crystal & symmetry & functional & λ$_{dip}$ (reflectance) [nm] & reflectivity at the dip [%] \\
\hline
cubic Cu$_{16}$Mg$_6$Si$_7$ & Fm$\bar{3}$m & DFT-r2SCAN & 700 & 51 \\
tetragonal Pd$_2$ThSi$_2$ & I4/mmm & DFT-r2SCAN & 700 & 49 \\
rhombohedral Zn$_{17}$Sr$_2$ & R$\bar{3}$m & DFT-r2SCAN & 700 & 67 \\
Er5Si3C & P63/mcm & DFT-r2SCAN & 660 & 41 \\
rhombohedral Sn$_2$Au$_4$MgSr & R$\bar{3}$m & DFT-r2SCAN & 420 & 59 \\
monoclinic PdCa$_2$Si & P2$_1$/m & DFT-r2SCAN & 390 & 36 \\
hexagonal CuPdY & P$\bar{6}$m2 & DFT-r2SCAN & 630 & 44 \\
cubic InAgMgLa & F$\bar{4}$3m & DFT-r2SCAN & 460 & 54 \\
tetragonal Sn$_5$AgAs$_4$ & I4/mmm & DFT-r2SCAN & 670 & 72 \\
monoclinic La$_6$P$_3$TeSe$_2$ & C2/m & r2SCAN+rVV10 & 410 & 25 \\
tetragonal Cu$_6$BaP$_4$ & I4/mmm & DFT-r2SCAN & 520 & 11 \\
Mg2Zn3Ga & Cm & DFT-r2SCAN & 660 & 64 \\
tetragonal GaCoFe$_4$ & P4/mmm & DFT-r2SCAN & 460 & 51 \\
orthorhombic MgSrGe$_2$ & Pnma & DFT-r2SCAN & 580 & 40 \\
monoclinic Zr$_4$N$_3$ & C2/m & DFT-r2SCAN & 700 & 55 \\
DyPdPb & P-62m & DFT-r2SCAN & 480 & 43 \\